DFT results

At the r²SCAN level, VZnCd2 [P4/mmm] shows a D(E) averaged from about 0.4 eV below to about 0.4 eV above EF of 0.654 states/eV per atom.

At the r²SCAN level, LaCr4Al8 [I4/mmm] shows a one-dimensional r.m.s. amplitude of vibration of lanthanum atoms at 0 K of 0.033 Å, a one-dimensional r.m.s. amplitude of vibration of chromium atoms at 0 K of 0.042 Å and a one-dimensional r.m.s. amplitude of vibration of aluminum atoms at 0 K of 0.052 Å.